Calculated properties

monoclinic ordered TiGe0.25Si0.75 in P21/m, No. 11 by r²SCAN => arithmetic mean of the phonon frequencies 274 cm-1, Debye temp. (from avg. phonon frequency) 526 K, maximum phonon gap width Δω_max 16 cm-1, zero-point energy (ZPE) 51.0 meV atom⁻¹, heat capacity per unit mass at constant volume and 298 K 0.491 J/(g K)
VPd5Zn4 in P4/mmm by r²SCAN => Drude plasma frequency 3.74 eV, root mean square (RMS) electron velocity on the Fermi surface 4.95 ×10⁵ m/s, figure of merit ρ0λ 18.7 ×10⁻¹⁶ Ω m², minimum unscreened plasma frequency 3.36 eV, largest principal plasma frequency 3.92 eV, ρλ product along the best axis 16.9 ×10⁻¹⁶ Ω m²
orthorhombic MoO2F2 in Cmcm, No. 63 by r²SCAN+rVV10 => Mo RMS displacement per axis at 0 K 0.035 Å, O RMS displacement per axis at 0 K 0.062 Å, F RMS displacement per axis at 0 K 0.064 Å
MgO in Fm-3m, O vacancy, in the growth that favours it most by r²SCAN with HSE06 band edges (remark: further charges may be stable) => formation energy for EF in the middle of the band gap 0.78 eV